DFT results

CaGa2GeN4 [I-42m], no spin / r²SCAN / heat of formation: -0.61 eV per atom
Ca6GaN5 [P63/mcm], Ga on Ca's site, in the growth that favours it most / r2SCAN with HSE06 band edges / defect formation energy at the valence band maximum (q = +1): -0.54 eV / defect formation energy at the valence band maximum (q = 0): 1.07 eV / defect formation energy at the valence band maximum (q = -1): 3.36 eV
Rb2N2F [#12], sheared by +2.4% between the [001] and [010] axes / GGA-PBEsol / density of electronic states g(E) within roughly 0.2 eV on either side of the Fermi level: 0.477 states/eV per atom / strain-induced change in total energy: 0.480 meV per atom / shear component of the stress tensor: 0.303 GPa
SrCuScSe3 [P21/m], La on Sr's site, in the growth that favours it most / r2SCAN with HSE06 band edges / formation energy with the Fermi level at midgap: 0.33 eV
YZr4O9 [#1] / r²SCAN / heat of formation: -3.64 eV per atom
B2 RuGa [#221] / r²SCAN / electron–phonon coupling constant λ: 0.50 / percentage of the electron-phonon coupling constant λ from the three lowest branches: 89 % / T_c: 1.1 K / superconducting critical temperature T_c (anisotropic calculation): 0.96 K / McMillan superconducting critical temperature: 1.2 K / Allen–Dynes T_c: 1.3 K
LiTl2CuS2 [Ibam] / r2SCAN+rVV10 / atomic volume: 20.8 Å^3/atom
LaMnNP [#129], collinear AFM, moments changing sign from one (110) plane to the next / HSE06 / magnetic moment: 0.00 μB per atom
MgZnTeSe [#160] / HSE06 / calculated band-gap energy: 2.48 eV
Mg7Sb [#225] / r²SCAN / optical absorption per unit volume of a small spherical particle in water between 400 and 700 nm: 7.6 μm²/μm³ / optical absorption per unit volume of a small spherical particle in water between 700 and 1350 nm: 3.0 μm²/μm³
Sr2AmTaO6 [#14] / r²SCAN / electron density-of-states effective mass: 2.9 mₑ / conduction band effective density of states N_c at 300 K: 1.2e+20 cm⁻³ / splitting between the lowest CB and the next like-spin CB: 0.00 eV / exchange splitting between the conduction band minima of the two spin channels: 1.59 eV / hole effective mass: 6.0 mₑ / hole density-of-states effective mass: 3.8 mₑ
TiMnIrZn [#216] / r²SCAN / minimum Mn–Zn interatomic distance: 2.65 Å / minimum Ti–Ir interatomic distance: 2.65 Å / minimum Ti–Mn interatomic distance: 2.65 Å